First-principles data

r2SCAN+rVV10 run on Sr₅Se₄S (I4/mmm) finished: ratio of bulk to shear moduli (K/G) = 1.51, P-wave velocity VP = 4.54 km/s, vt = 2.69 km/s, Debye-averaged speed of sound = 2.98 km/s, characteristic Debye temperature Θ = 287 K, minimum phonon thermal conductivity = 0.58 W/(m·K)
r2SCAN run on CaTeO₄ (Pbcn) finished: ratio of bulk to shear moduli (K/G) = 2.14, P-wave velocity VP = 5.76 km/s, vt = 3.09 km/s, Debye-averaged speed of sound = 3.45 km/s, characteristic Debye temperature Θ = 428 K, minimum phonon thermal conductivity = 1.2 W/(m·K)
r2SCAN run on Mg₅Ni₄Cu (P4/mmm) (remark: metallic, and in good metals electrons carry most of the heat) finished: ratio of bulk to shear moduli (K/G) = 2.01, P-wave velocity VP = 5.53 km/s, vt = 3.03 km/s, Debye-averaged speed of sound = 3.37 km/s, characteristic Debye temperature Θ = 417 K, minimum phonon thermal conductivity = 1.1 W/(m·K)
r2SCAN run on cubic RbPbF₃ finished: ratio of bulk to shear moduli (K/G) = 2.85, P-wave velocity VP = 3.56 km/s, vt = 1.74 km/s, Debye-averaged speed of sound = 1.95 km/s, characteristic Debye temperature Θ = 207 K, minimum phonon thermal conductivity = 0.50 W/(m·K)
r2SCAN run on La₂AgZn₃Ge₄ (P-4m2) (remark: metallic, and in good metals electrons carry most of the heat) finished: ratio of bulk to shear moduli (K/G) = 2.06, P-wave velocity VP = 4.34 km/s, vt = 2.36 km/s, Debye-averaged speed of sound = 2.63 km/s, characteristic Debye temperature Θ = 288 K, minimum phonon thermal conductivity = 0.68 W/(m·K)
r2SCAN run on Mg₁₅Si (P-6m2) (remark: metallic, and in good metals electrons carry most of the heat) finished: ratio of bulk to shear moduli (K/G) = 2.31, P-wave velocity VP = 5.96 km/s, vt = 3.12 km/s, Debye-averaged speed of sound = 3.49 km/s, characteristic Debye temperature Θ = 372 K, minimum phonon thermal conductivity = 0.87 W/(m·K)
r2SCAN run on ZrNi₅P (P4/mmm) (remark: metallic, and in good metals electrons carry most of the heat) finished: ratio of bulk to shear moduli (K/G) = 3.03, P-wave velocity VP = 5.87 km/s, vt = 2.81 km/s, Debye-averaged speed of sound = 3.16 km/s, characteristic Debye temperature Θ = 406 K, minimum phonon thermal conductivity = 1.2 W/(m·K)
r2SCAN run on MgNi₂In₂ (Pmmn) (remark: metallic, and in good metals electrons carry most of the heat) finished: ratio of bulk to shear moduli (K/G) = 2.21, P-wave velocity VP = 4.60 km/s, vt = 2.45 km/s, Debye-averaged speed of sound = 2.73 km/s, characteristic Debye temperature Θ = 315 K, minimum phonon thermal conductivity = 0.79 W/(m·K)
r2SCAN run on Sc₂CoPt₉ (P4/mmm) (remark: metallic, and in good metals electrons carry most of the heat) finished: ratio of bulk to shear moduli (K/G) = 2.44, P-wave velocity VP = 4.52 km/s, vt = 2.33 km/s, Debye-averaged speed of sound = 2.61 km/s, characteristic Debye temperature Θ = 312 K, minimum phonon thermal conductivity = 0.83 W/(m·K)
r2SCAN run on Zr3N4 (R-3m) finished: ratio of bulk to shear moduli (K/G) = 2.77, P-wave velocity VP = 7.07 km/s, vt = 3.49 km/s, Debye-averaged speed of sound = 3.92 km/s, characteristic Debye temperature Θ = 505 K, minimum phonon thermal conductivity = 1.5 W/(m·K)
r2SCAN run on Ag₃CuS₂ (I4₁/a) finished: ratio of bulk to shear moduli (K/G) = 4.27, P-wave velocity VP = 2.95 km/s, vt = 1.25 km/s, Debye-averaged speed of sound = 1.41 km/s, characteristic Debye temperature Θ = 157 K, minimum phonon thermal conductivity = 0.42 W/(m·K)
r2SCAN run on Ti₆ZnBi₂ (P-62m) (remark: metallic, and in good metals electrons carry most of the heat) finished: ratio of bulk to shear moduli (K/G) = 1.98, P-wave velocity VP = 4.81 km/s, vt = 2.64 km/s, Debye-averaged speed of sound = 2.94 km/s, characteristic Debye temperature Θ = 329 K, minimum phonon thermal conductivity = 0.79 W/(m·K)